DFT results

Ag8Ga2Sb (C2/m) by MACE-MPA-0 (machine-learned potential) => unit cell volume (22 atoms) 406.6 Å³
Ta2VSi2C5 (P3m1) by r2SCAN+SOC => unit cell volume 119.6 Å³, number of formula units Z 1